Calculated properties

At the DFT (r2SCAN) level, YPdAl₄Ge₂ (space group No. 166) shows a unit cell volume (hexagonal axes) of 465.6 Å³ and a number of atoms in the cell of 24.
At the DFT (r2SCAN) level, LaRhPF (space group No. 129) shows a unit-cell volume (Z = 2) of 135.0 Å³ and a volume per atom of 16.88 Å³.
At the PET-MAD-S 1.6 (machine-learned potential) level, Ga₄AlZn₃ (space group No. 44) shows a volume of the conventional unit cell (Z = 2) of 283.4 Å³.
At the SevenNet-l3i5 (machine-learned potential) level, AuCu3-type YbTl₃ shows a unit cell volume of 114.1 Å³ and a number of formula units Z of 1.
At the DFT (r2SCAN) level, sodium tetrachloroiodate (NaICl₄) (space group No. 12) shows a unit-cell volume (24 atoms) of 704.2 Å³.
At the DFT (r2SCAN) level, LaYOs₄ (space group No. 216) shows a conventional cell volume of 446.2 Å³ and a number of atoms in the cell of 24.
According to WC, InGaO₃ (space group No. 194) has a cell volume of 117.4 Å³ and a number of atoms in the cell of 10.
According to MACE-MPA-0 (machine-learned potential), BaSr₂Nb₃O₉ (space group No. 123) has a cell volume V (Z = 1) of 207.1 Å³ and a volume per atom of 13.81 Å³.
According to DFT-LDA, NaAu₂Ni₂P₄ (space group No. 164) has a unit-cell volume of 150.6 Å³ and a number of atoms in the cell of 9.
At the DFT-LDA level, CuSn2SbCl8 (space group P4mm) shows a unit cell volume of 296.9 Å³ and a number of atoms in the cell of 12.
According to DFT (r2SCAN), MgRhP (space group No. 62) has a volume of the conventional unit cell (12 atoms) of 176.9 Å³ and a volume per atom of 14.74 Å³.
At the DFT (r2SCAN) level, NaAlPo₂ (space group No. 140) shows a unit cell volume (Z = 4) of 507.6 Å³.
At the r²SCAN+SOC level, rock-salt GaAs (space group Fm-3m) shows a conventional cell volume of 151.5 Å³ and a number of formula units Z of 4.
At the DFT (PBEsol) level, Sc₄S₃O₅ (space group No. 8) shows a unit cell volume (Z = 2) of 381.0 Å³.
According to optPBE-vdW, CuHg₂GaTe₂S₂ (space group No. 5) has a volume of the unit cell (Z = 2) of 444.4 Å³.
At the r²SCAN+rVV10 level, CsLuCdTe₃ (space group No. 63) shows a cell volume of 870.7 Å³, a number of atoms in the cell of 24 and a volume per atom of 36.28 Å³.
According to r²SCAN+SOC, Al5Cd (space group Pmma) has a volume of the conventional unit cell (Z = 2) of 209.2 Å³.
At the MACE-MPA-0 (machine-learned potential) level, Mg2Te3O8 (space group C2/c) shows a unit cell volume (Z = 4) of 792.5 Å³.
According to r²SCAN+rVV10, K₃La₂ErSe₆ (space group No. 12) has a cell volume V (24 atoms) of 732.2 Å³.
At the DFT (r2SCAN) level, TiTaCr₄ (space group No. 216) shows a cell volume (Z = 4) of 322.2 Å³.
At the SevenNet-l3i5 (machine-learned potential) level, BaTiGe (space group No. 129) shows a unit cell volume (Z = 2) of 186.2 Å³.
At the DFT (r2SCAN) level, Mn₂CrSi (space group No. 139) (remark: doubtful: it relaxed to a cell whose proportions differ from the given one's by over 8%) shows a unit-cell volume of 193.1 Å³ and a number of atoms in the cell of 16.
According to SevenNet-0 (machine-learned potential), GeTiN₂O (space group No. 4) has a conventional cell volume (Z = 2) of 157.2 Å³ and a volume per atom of 15.72 Å³.
According to DFT (r2SCAN), TlPb2 (space group P6/mmm) has a unit cell volume of 93.34 Å³ and a number of atoms in the cell of 3.
At the DFT (r2SCAN) level, AuAgCu2 (space group Pmmm) shows a cell volume V (Z = 1) of 57.88 Å³ and a volume per atom of 14.47 Å³.
According to r²SCAN+rVV10, carbonyl diazide (CON₆) (space group No. 62) has a cell volume of 409.6 Å³, a number of formula units Z of 4 and a volume per atom of 12.80 Å³.
At the r²SCAN+rVV10 level, CaBe₂(BO₃)₂ (space group No. 2) shows a volume of the unit cell (Z = 1) of 103.2 Å³ and a volume per atom of 9.380 Å³.
At the DFT (PBE) level, Sr₁₄Fe₃As₁₂ (space group No. 146) shows a unit cell volume (hexagonal axes, Z = 3) of 2541 Å³.
According to PET-OMAD-S (machine-learned potential), YSc3InN5 (space group Cm) has a unit-cell volume of 241.1 Å³ and a number of atoms in the cell of 20.
At the RPBE level, tantalum trichloride (TaCl₃) (space group No. 12) shows a volume of the unit cell of 486.7 Å³, a number of atoms in the cell of 16 and a volume per atom of 30.42 Å³.
According to r²SCAN+U, NiAlCrO₄ (space group No. 74) has a cell volume V (28 atoms) of 272.4 Å³.
At the PBEsol+D3(BJ) level, AsSeBr (space group No. 186) shows a cell volume V of 141.9 Å³, a number of formula units Z of 2 and a volume per atom of 23.64 Å³.